First-principles data

r²SCAN with HSE06 band edges run on orthorhombic Ag2BiO3 (Pnn2, No. 34), F_O, Wyckoff position 4c at (0.11, 0.71, 0.51), chemical potentials set by the host's decomposition phases (remark: further charges may be stable) finished: energy of defect formation with the Fermi level at the gap centre = 0.61 eV
CAM-B3LYP run on Hf2ZrTiO8 (C2/m) finished: calculated E_gap = 7.27 eV
r²SCAN+U run on orthorhombic CuCoPdO4 (Imma, No. 74) finished: effective mass of holes in the c direction = 3.4 m_e, hole effective mass along [100] = 5.0 m_e, mh* along b = 5.5 m_e
DFT-r2SCAN run on ScNbCo2Bi2 (Pmn21) finished: energy spacing of the two uppermost valence bands = 0.13 eV
DFT-r2SCAN run on orthorhombic Sc3Cu4Sn4 (Immm, No. 71) finished: 450 nm reflectance = 52 %, 550 nm reflectance = 53 %, 633 nm reflectance = 53 %, 650 nm reflectance = 53 %
PBEsol+DMFT at 600 K run on K2NiF4-type Sr2CrO4, double counting: following, bands: pbesol, kelvin: 600 finished: proportion of states on the magnetic ions at the poorer edge of the DMFT band gap, defined as 0 if the gap is absent or set by a broad band = 0.00 %
DFT-r2SCAN run on monoclinic Bi3GaO6 (P21/c, No. 14) finished: Ga 4p electron count per atom (filled states) = 0.8, centre of gravity of the occupied Ga 4p states with respect to the top of the valence band = -4.10 eV, O 2p electron count per atom (filled states) = 5.0, centre of gravity of the occupied O 2p states with respect to the top of the valence band = -2.73 eV
DFT-r2SCAN run on hexagonal Ti4AuSbN2 (P-6m2, No. 187) finished: plasma frequency ωp = 3.81 eV, root mean square (RMS) electron velocity on the Fermi surface = 2.78 ×10⁵ m/s, λ × ρ0 = 10.8 ×10⁻¹⁶ Ω m², plasma frequency along the direction where it is lowest = 2.16 eV, maximum plasma frequency = 4.41 eV, electrical resistivity times electron mean free path (ρ·λ) for transport along the best axis = 8.32 ×10⁻¹⁶ Ω m²
DFT-PBEsol run on orthorhombic Co2AuAl4 (Imm2, No. 44) finished: compression modulus = 144 GPa
rVV10 run on monoclinic HfTaSeTe3 (Pm, No. 6) finished: N(E) within ~0.2 eV of EF = 0.502 states/eV per atom, G_Hill = 21.44 GPa, E_Hill = 52.92 GPa, Voigt-Reuss-Hill Poisson ratio ν_VRH = 0.234
HSE06 with spin–orbit coupling run on CaSc2Te4 (P2/m), holes finished: thermopower S with 1e+18 carriers/cm³ at 600 K = 425 uV/K, thermopower S with 1e+19 carriers/cm³ at 600 K = 250 uV/K, thermopower S with 1e+20 carriers/cm³ at 600 K = 114 uV/K
DFT-r2SCAN run on Cs2SnBr2F2 (Pnma) finished: density = 4.16 g/cc, decomposition energy (negative if stable) = 15 meV per atom, cohesion energy = 3.48 eV/atom
DFT-r2SCAN run on orthorhombic BaRu2Ge2 (Fddd, No. 70), (010) surface, outermost layer Ge, subsurface BaRu2 finished: scalar surface stress ½ Tr f (positive if tensile) = 1.5 N/m
DFT-HSE06 run on tetragonal Cu3AlS4 (I-42m, No. 121), +0.75% [001] uniaxial strain finished: calculated E_gap = 0.00 eV
DFT-r2SCAN run on CNAS (Ca3Al3NbSi2O14), at T = 300 K finished: 50% quantile of the κL-weighted phonon frequency distribution = 124 cm^-1, 90% quantile of the κL-weighted phonon frequency distribution = 465 cm^-1
DFT-r2SCAN run on orthorhombic Sr2BN2F (Pnma, No. 62) finished: conduction band edge slope dE_c/dT at 300 K with fixed lattice parameters = -0.40 meV/K, CBM ZPR (fixed lattice) = -177 meV, conduction band edge shift at 300 K (fixed lattice) = -242 meV
DFT-r2SCAN run on monoclinic NiSiAsP2 (Cm, No. 8) finished: plasma frequency ωp = 4.37 eV, root mean square (RMS) electron velocity on the Fermi surface = 6.21 ×10⁵ m/s, λ × ρ0 = 16.9 ×10⁻¹⁶ Ω m², plasma frequency along the direction where it is lowest = 3.57 eV, maximum plasma frequency = 5.07 eV, electrical resistivity times electron mean free path (ρ·λ) for transport along the best axis = 13.7 ×10⁻¹⁶ Ω m²
r²SCAN with HSE06 band edges run on trigonal CaCu2S2 (P-3m1, No. 164), La_Ca, growth conditions most conducive to defect formation (remark: further charges may be stable) finished: energy of defect formation with the Fermi level at the gap centre = 1.08 eV
r²SCAN+U+rVV10 run on orthorhombic Cr4O5F2 (C2221, No. 20) finished: net magnetization = 0.00 μB/atom
r²SCAN+U run on tetragonal K6Co2O5 (P42/mnm, No. 136), (111) surface, outermost layer K, subsurface K and 2 K, from the bulk band edges finished: surface electron affinity = -0.02 eV
DFT-r2SCAN run on tetragonal Ba4OF6 (P42/nmc, No. 137) finished: cell volume per atom = 21.5 A^3/atom
r²SCAN+rVV10 run on monoclinic TaPtTe2 (P21/c, No. 14) finished: cell volume per atom = 24.5 A^3/atom
DFT-r2SCAN run on rhombohedral Ca2Zn15Ga2 (R-3m, No. 166) finished: imaginary part of the interband dielectric function at 0.5 eV = 125, imaginary part of the interband dielectric function at 0.75 eV = 78, imaginary part of the interband dielectric function at 1 eV = 60, imaginary part of the interband dielectric function at 1.25 eV = 46, imaginary part of the interband dielectric function at 1.5 eV = 38, imaginary part of the interband dielectric function at 2 eV = 39
r²SCAN with HSE06 band edges run on Hf2ON2 (P1), Fe on Hf's site, site 1a at 0.53 0.76 0.72 (remark: further charges may be stable) finished: emission FWHM at 300 K for hole capture in charge state -2 = 0.52 eV
DFT-r2SCAN run on triclinic Sr2CuF8 (P-1, No. 2) finished: enthalpy of formation = -2.84 eV/atom
r²SCAN shifted to the HSE06 gap run on monoclinic ordered Mg0.5Zn0.5GeO3 (C2/c, No. 15) finished: refractive index in the long-wavelength limit = 1.80, high-frequency dielectric constant = 3.24, real refractive index (589 nm) = 1.83, birefringence Δn at long wavelengths = 0.027, birefringence at a wavelength of 589 nm = 0.026, reciprocal dispersive power = 44
DFT-HSE06 run on cubic FeIr3 (Pm-3m, No. 221), Cd_Fe, 1 out of 8 (remark: doubtful) finished: total spin magnetic moment of the cell = 27.46 μB
r²SCAN with spin–orbit coupling run on tetragonal CsAgBr2 (P4/nmm, No. 129) finished: spin splitting ΔEVB = 0.00 meV, k-linear spin-splitting coefficient of the valence band = 0.00 eV Å, spin splitting ΔCB = 0.00 meV, conduction-band spin-splitting coefficient α = 0.00 eV Å
r²SCAN+rVV10 run on hexagonal Ho6RhBi2 (P-62m, No. 189) finished: ρλ along the worst axis = 64.7 ×10⁻¹⁶ Ω m², transport spin polarization = 62 %
DFT-HSE06 run on trigonal IrRhPd (P-3m1, No. 164), (10-10) surface, t_film = 7.0 Å finished: electron work function = 5.01 eV
DFT-r2SCAN run on monoclinic Sc6P5S (C2/m, No. 12) finished: ⟨q_Bader⟩(Sc) = 1.71 e, ⟨q_Bader⟩(P) = -1.76 e, ⟨q_Bader⟩(S) = -1.45 e
DFT-r2SCAN run on cubic AgZn7 (Fm-3m, No. 225) finished: cell volume per atom = 14.6 A^3/atom